1. La2PtN2 (space group I4/mmm): DFT (r2SCAN) cell volume V 178.7 Å³, number of atoms in the cell 10
2. AgCu8 (space group I4/mmm): DFT (r2SCAN) unit cell volume (Z = 2) 218.2 Å³
3. Li2CuSb (space group F-43m): PET-OMat-S (machine-learned potential) unit-cell volume 254.5 Å³, number of formula units Z 4
4. zinc-blende SiGe: GFN1-xTB (tight binding) unit-cell volume 185.1 Å³, number of formula units Z 4, volume per atom 23.14 Å³
5. Pd2InAl (space group P4/mmm): DFT (r2SCAN) unit cell volume 63.34 Å³, number of formula units Z 1
6. Hf8In2Al2N5 (space group R-3m): DFT (r2SCAN) conventional cell volume (hexagonal axes) 785.9 Å³, number of formula units Z 3
7. Na2Li2TiO4 (space group C2/m): DFT (LDA) cell volume 188.9 Å³, number of formula units Z 2, volume per atom 10.50 Å³
8. CsNiCl3-type caesium cadmium bromide: SOGGA conventional cell volume 334.3 Å³, number of formula units Z 2, volume per atom 33.43 Å³
9. ScSbTe3 (space group Cc): DFT (PBE) unit cell volume (Z = 4) 705.1 Å³
10. CsRbCO3 (space group C2/c): DFT (r2SCAN) volume of the conventional unit cell (Z = 4) 457.2 Å³
11. SnCSi6 (space group I212121): GFN1-xTB (tight binding) conventional cell volume 619.4 Å³, number of formula units Z 4, volume per atom 19.35 Å³
12. CsAgSiF6 (space group P312): DFT (r2SCAN) volume of the unit cell 171.5 Å³, number of atoms in the cell 9